Calculated properties

Task: estimate the r2SCAN result for Zr2Sc3N4 (R-3m).
Answer: scandium 3d occupation number per atom 1.6, Sc 3d-band center vs. E_F (occupied states) -2.86 eV, zirconium 4d occupation number per atom 2.4, Zr 4d-band center vs. E_F (occupied states) -3.98 eV, nitrogen 2p occupation number per atom 4.2 and N 2p-band center vs. E_F (occupied states) -4.66 eV

Task: estimate the r2SCAN result for NbInSb (Fddd).
Answer: antimony 5s occupation number per atom 1.6, Sb 5s-band center vs. E_F (occupied states) -9.34 eV, antimony 5p occupation number per atom 3.2 and Sb 5p-band center vs. E_F (occupied states) -2.99 eV

Task: estimate the r2SCAN result for LiPd2O4 (Imma).
Answer: palladium 4d occupation number per atom 8.0, occupied Pd 4d band center relative to the valence band maximum -3.96 eV, oxygen 2p occupation number per atom 4.9 and occupied O 2p band center relative to the valence band maximum -4.07 eV

Task: estimate the r2SCAN result for Yb2O5C (Cmcm).
Answer: ytterbium 5d occupation number per atom 1.2, occupied Yb 5d band center relative to the valence band maximum -3.31 eV, ytterbium 4f occupation number per atom 13.1, occupied Yb 4f band center relative to the valence band maximum -1.42 eV, carbon 2p occupation number per atom 1.4 and occupied C 2p band center relative to the valence band maximum -7.05 eV

Q: What does r2SCAN+rVV10 give for HgBa2Sb2 (Cmc21)?
A: The barium 5p occupation number per atom is 6.0, the occupied Ba 5p band center relative to the valence band maximum is -13.60 eV, the mercury 5d occupation number per atom is 10, the occupied Hg 5d band center relative to the valence band maximum is -7.17 eV, the antimony 5s occupation number per atom is 1.8 and the occupied Sb 5s band center relative to the valence band maximum is -8.60 eV.

Q: What does r2SCAN give for AlZn5Ag2 (Pbam)?
A: The silver 4d occupation number per atom is 9.8, the Ag 4d-band center vs. E_F (occupied states) is -5.84 eV, the zinc 3d occupation number per atom is 10, the Zn 3d-band center vs. E_F (occupied states) is -8.01 eV, the aluminum 3p occupation number per atom is 3.3 and the Al 3p-band center vs. E_F (occupied states) is -4.04 eV.

Task: estimate the r2SCAN result for Zn3Pd2Ce (P6/mmm).
Answer: zinc 3d occupation number per atom 10 and Zn 3d-band center vs. E_F (occupied states) -7.41 eV

Task: estimate the r2SCAN+rVV10 result for C4H11GaN2S2 (P21/c).
Answer: nitrogen 2p occupation number per atom 3.5, occupied N 2p band center relative to the valence band maximum -6.20 eV, hydrogen 1s occupation number per atom 0.6, occupied H 1s band center relative to the valence band maximum -6.09 eV, gallium 4s occupation number per atom 0.9 and occupied Ga 4s band center relative to the valence band maximum -6.78 eV

Q: What does r2SCAN give for AlInAg2 (Pmm2)?
A: The silver 4d occupation number per atom is 9.8, the Ag 4d-band center vs. E_F (occupied states) is -5.61 eV, the indium 5s occupation number per atom is 1.2, the In 5s-band center vs. E_F (occupied states) is -5.93 eV, the indium 5p occupation number per atom is 2.3 and the In 5p-band center vs. E_F (occupied states) is -3.97 eV.

Q: What does r2SCAN give for Ga2Ni2Y3 (Pbcm)?
A: The yttrium 4d occupation number per atom is 2.0, the Y 4d-band center vs. E_F (occupied states) is -2.05 eV, the nickel 3d occupation number per atom is 8.9, the Ni 3d-band center vs. E_F (occupied states) is -1.98 eV, the gallium 4s occupation number per atom is 1.2 and the Ga 4s-band center vs. E_F (occupied states) is -6.72 eV.

Q: What does r2SCAN give for Au3SrSi (P4/nmm)?
A: The gold 5d occupation number per atom is 9.7, the Au 5d-band center vs. E_F (occupied states) is -4.99 eV, the silicon 3p occupation number per atom is 3.4 and the Si 3p-band center vs. E_F (occupied states) is -3.90 eV.

Task: estimate the r2SCAN+U result for Cr3SbP4O16 (Pm).
Answer: chromium 3d occupation number per atom 4.0, occupied Cr 3d band center relative to the valence band maximum -3.23 eV, antimony 5s occupation number per atom 1.8, occupied Sb 5s band center relative to the valence band maximum -6.03 eV, antimony 5p occupation number per atom 1.2 and occupied Sb 5p band center relative to the valence band maximum -6.03 eV